Computed values

formula & symmetry & theory & result \\
\hline
Sr$_{2}$Mo$_{3}$WS$_{12}$ & C2 & r2SCAN & cell volume 854.5 Å³; number of atoms in the cell 36 \\
rutile GeO$_{2}$ & - & r2SCAN & unit-cell volume 56.08 Å³; number of formula units Z 2; volume per atom 9.346 Å³ \\